Simulation summary

tetragonal SnSi₂Ge₃ (I4̄m2, no. 119)
functional: SevenNet-0 (machine-learned potential)
volume of the conventional unit cell (Z = 2): 289.2 Å³